First-principles data

[PBE+D3(BJ)] rhombohedral Nb₃MoS₈ [R3m, rhombohedral]: unit cell volume (hexagonal axes, 36 atoms) = 649.8 Å³, volume per atom = 18.05 Å³
[PBEsol] K2Hg3Sn2S8 [Aea2]: unit cell volume = 1645 Å³, number of formula units Z = 4, volume per atom = 27.41 Å³
[HISS] hexagonal close-packed titanium: unit cell volume (2 atoms) = 34.16 Å³, volume per atom = 17.08 Å³
[r²SCAN] tetragonal Cd₃Pd [I4/mmm, tetragonal]: unit cell volume = 148.3 Å³, number of formula units Z = 2
[LDA] trigonal CdHgS₂ [P3m1, trigonal]: unit cell volume = 95.97 Å³, number of formula units Z = 1
[SOGGA] MoWSb3 [Cm]: unit cell volume = 408.8 Å³, number of atoms in the cell = 20
[Stillinger-Weber (force field)] orthorhombic Cd₃SeS₂ [Cmc2₁, orthorhombic]: unit cell volume = 618.0 Å³, number of formula units Z = 4, volume per atom = 25.75 Å³
[r2SCAN+U+rVV10] RbKFe2Cl8 [C2/m]: unit cell volume (24 atoms) = 738.7 Å³, volume per atom = 30.78 Å³
[LDA] tetragonal Sc₃Ni₂Cd [P4/mmm, tetragonal]: unit cell volume (6 atoms) = 99.37 Å³
[r²SCAN] trigonal Ni₃Ge₅Si [P3m1, trigonal]: unit cell volume = 134.1 Å³, number of atoms in the cell = 9
[r2SCAN+rVV10] monoclinic NbO₂(ClO₂) [Cm, monoclinic]: unit cell volume (24 atoms) = 358.1 Å³
[MS-B86bl] LaSbO4 [I41/a]: unit cell volume (Z = 4) = 352.4 Å³, volume per atom = 14.69 Å³
[PET-OMAD-S (machine-learned potential)] monoclinic Cu₄LiAl [C2/m, monoclinic]: unit cell volume (12 atoms) = 142.7 Å³
[r²SCAN] tetragonal Ti₈FeNi₃ [P4/mmm, tetragonal]: unit cell volume (Z = 1) = 172.0 Å³
[r²SCAN] rhombohedral SrCa₂Zn₉ [R3̄m, rhombohedral]: unit cell volume (hexagonal axes) = 679.3 Å³, number of formula units Z = 3, volume per atom = 18.87 Å³
[SevenNet-l3i5 (machine-learned potential)] tetragonal Nb₄VRh₅ [P4/mmm, tetragonal]: unit cell volume (10 atoms) = 155.8 Å³
[r²SCAN] monoclinic Zr₂FePtSbAs [Cc, monoclinic]: unit cell volume = 459.7 Å³, number of atoms in the cell = 24
[LDA] tetragonal aluminium arsenide [P4₂/mnm, tetragonal]: unit cell volume (8 atoms) = 187.8 Å³
[r2SCAN+rVV10] monoclinic NiCrSe₄ [C2/m, monoclinic]: unit cell volume = 234.5 Å³, number of atoms in the cell = 12
[r2SCAN+rVV10] trigonal RbNaCdSe₂ [P3m1, trigonal]: unit cell volume = 146.7 Å³, number of atoms in the cell = 5
[MS2] cubic ScNi [Pm3̄m, cubic]: unit cell volume = 30.98 Å³, number of formula units Z = 1
[r2SCAN+D3(BJ)] trigonal HfVI₆ [P3̄1m, trigonal] (remark: not the ground state): unit cell volume (Z = 1) = 303.2 Å³
[r²SCAN] monoclinic Sr₃Ni₂Sn₃ [C2/m, monoclinic]: unit cell volume = 434.9 Å³, number of atoms in the cell = 16
[r²SCAN] tetragonal WMnAl [I4mm, tetragonal]: unit cell volume (6 atoms) = 80.50 Å³, volume per atom = 13.42 Å³
[PBEsol] orthorhombic ordered Sc₀.₈In₀.₂N [Immm, orthorhombic]: unit cell volume (20 atoms) = 229.6 Å³
[HSE06] monoclinic Zn₃SeTe₂ [Cc, monoclinic]: unit cell volume = 646.7 Å³, number of atoms in the cell = 24
[PBE] orthorhombic HfNb₃N₄ [Pmm2, orthorhombic]: unit cell volume = 87.53 Å³, number of formula units Z = 1, volume per atom = 10.94 Å³
[r2SCAN+rVV10] monoclinic OsICl₆ [C2/m, monoclinic]: unit cell volume = 444.8 Å³, number of atoms in the cell = 16
[r²SCAN] K2SnHfSe4 [P2/m]: unit cell volume = 225.7 Å³, number of formula units Z = 1
[PET-MAD-S 1.6+D3(BJ) (machine-learned potential)] monoclinic B₄N₃P [Cm, monoclinic]: unit cell volume (Z = 2) = 115.6 Å³, volume per atom = 7.223 Å³
[r2SCAN+rVV10] monoclinic MnSnO₃(OH) [Cc, monoclinic]: unit cell volume (Z = 4) = 274.1 Å³, volume per atom = 9.790 Å³
[PET-OMAD-S (machine-learned potential)] cubic CaLaAg₂ [Fm3̄m, cubic]: unit cell volume (Z = 4) = 413.3 Å³